First-principles data

* FePd [Pm-3m, #221]: EAM (force field) (remark: not the ground state) volume of the conventional unit cell 26.29 Å³, number of atoms in the cell 2
* Al3GaS4Te2 [Cm]: HSE06 unit-cell volume 519.1 Å³, number of atoms in the cell 20
* Mo2VZr2 [R-3m, #166]: PET-MAD-S 1.6 (machine-learned potential) cell volume (hexagonal axes, Z = 3) 265.3 Å³
* AlB2N3 [I-4m2, #119]: PBEsol unit-cell volume 87.42 Å³, number of atoms in the cell 12, volume per atom 7.285 Å³
* LiCd2GaSe4 [I-4]: revM06 unit cell volume 412.6 Å³, number of atoms in the cell 16, volume per atom 25.79 Å³
* MnMoO5P [C2/c, #15]: r2SCAN conventional cell volume 387.5 Å³, number of atoms in the cell 32
* Bi3Li [P4/mmm, #123]: r2SCAN+rVV10 volume of the unit cell (4 atoms) 114.4 Å³
* CuSn6Te2 [P-62m, #189]: PET-MAD-S 1.6 (machine-learned potential) volume of the unit cell (Z = 1) 247.0 Å³
* B4CMoTi2 [R3m, #160]: r2SCAN unit cell volume (hexagonal axes) 643.7 Å³, number of formula units Z 9
* CuGaO8W2 [C2/c, #15]: r2SCAN unit cell volume 514.6 Å³, number of formula units Z 4
* BiCu2LaO4 [P-3m1, #164]: PBEsol volume of the conventional unit cell 139.4 Å³, number of formula units Z 1
* PbZrO3 (lead zirconate) [I4/m, #87]: HSEsol unit cell volume 675.2 Å³, number of formula units Z 8